Computed values

rock-salt ZrC [Fm-3m], holes by HSE06+SOC => thermoelectric power at 600 K and a carrier density of 1e+18 cm⁻³ -15 μV/K, thermoelectric power at 600 K and a carrier density of 1e+19 cm⁻³ -15 μV/K, thermoelectric power at 600 K and a carrier density of 1e+20 cm⁻³ -15 μV/K, thermoelectric power at 600 K and a carrier density of 1e+21 cm⁻³ -7 μV/K
Fe1 Sn3 [I4_1/acd] by r2SCAN => B_0 58 GPa